| formula | symmetry | theory | result |
|---|---|---|---|
| RbPb2LaCl8 | Pmmm, no. 47 | HSE06 | theoretical minimum direct band gap 4.37 eV; theoretical energy gap including spin-orbit interaction 3.90 eV; theoretical minimum direct band gap with spin-orbit coupling 3.90 eV |
| NaRhTeO6 | P-31c, no. 163 | HSE06 | theoretical minimum direct band gap 1.22 eV |